Simulation summary

- thallium bismuth telluride in No. 166, Bi self-interstitial: r2SCAN+rVV10 with HSE06 band edges (remark: further charges may be stable) unpaired electron count at charge +3 0.00, unpaired electron count at charge +2 1, unpaired electron count at charge +1 0.00, unpaired electron count at charge -1 0.00
- hexagonal lanthana, Y–Zr complex (Y_La–Zr_La): hybrid DFT (HSE06) complex binding energy (positive if bound) for Fermi level at the host's own trapped hole's level 0.03 eV, complex binding energy (positive if bound) for Fermi level in the middle of the gap 0.18 eV